DFT results

At the r²SCAN+U level, SrV2O5 in Pmmn, No. 59 shows a magnetic moment per atom of 0.00 Bohr magnetons per atom. At the r2SCAN level, CeCu2NpO2S2 in P4mm, No. 99 shows a magnetic moment per atom of 0.62 Bohr magnetons per atom. At the r2SCAN level, CaPdSi in P21/c shows a magnetic moment per atom of 0.00 Bohr magnetons per atom. According to r2SCAN, MgMn3Pt12 in P4/mmm has a magnetic moment per atom of 0.84 Bohr magnetons per atom. According to r²SCAN+U, Ni31GeO32 in Pm-3m has a magnetic moment per atom of 0.03 Bohr magnetons per atom. According to r2SCAN, TiMo2C3 in P-6m2, No. 187 has a magnetic moment per atom of 0.00 Bohr magnetons per atom. According to r2SCAN, CaLa3Fe in Pm-3m, No. 221 has a magnetic moment per atom of 0.00 Bohr magnetons per atom. At the r2SCAN level, BaNb2Ni in P4/nmm, No. 129 shows a magnetic moment per atom of 0.10 Bohr magnetons per atom. According to r²SCAN+rVV10, LaCeH2I4 in P-6m2 has a magnetic moment per atom of 0.12 Bohr magnetons per atom. According to r2SCAN, Sc8Cu2In in C2/m has a magnetic moment per atom of 0.10 Bohr magnetons per atom. According to r²SCAN+U, Sr5Ca3Mn3Ti5O24 in P1, No. 1 has a magnetic moment per atom of 0.07 Bohr magnetons per atom. At the r2SCAN level, Ac3NpO6Cl3 in P6_3/m, No. 176 shows a magnetic moment per atom of 0.00 Bohr magnetons per atom. According to r2SCAN, CaHf3N4 in R-3m, No. 166 has a magnetic moment per atom of 0.00 Bohr magnetons per atom. According to LDA, FeIr6Al in P4/mmm, No. 123 (120° magnetic spiral) (remark: doubtful) has a magnetic moment per atom of 0.00 Bohr magnetons per atom. According to r2SCAN, ZrCo4Al in F-43m, No. 216 has a magnetic moment per atom of 0.90 Bohr magnetons per atom. At the r2SCAN level, Y2Ir2Si in Immm, No. 71 shows a magnetic moment per atom of 0.00 Bohr magnetons per atom. At the r2SCAN level, SrEu2UO6 in P2_1/c, No. 14 shows a magnetic moment per atom of 1.40 Bohr magnetons per atom. At the r2SCAN level, Y4Mg3Au in P4/mmm, No. 123 shows a magnetic moment per atom of 0.08 Bohr magnetons per atom. According to r²SCAN+rVV10, Ba12P6N in R-3, No. 148 has a magnetic moment per atom of 0.15 Bohr magnetons per atom. At the r2SCAN level, NbNi31 in I4/mmm shows a magnetic moment per atom of 0.65 Bohr magnetons per atom. According to r²SCAN+U, K2NaNpBr6 in P2_1/c, No. 14 has a magnetic moment per atom of 0.40 Bohr magnetons per atom. At the LDA level, CoCuO4 in I41md shows a magnetic moment per atom of 0.31 Bohr magnetons per atom. According to r2SCAN, Fe2Pt in P-3m1 (at 10 GPa) has a magnetic moment per atom of 2.17 Bohr magnetons per atom. According to r2SCAN, cubic MoC in Fm-3m, No. 225 has a magnetic moment per atom of 0.00 Bohr magnetons per atom.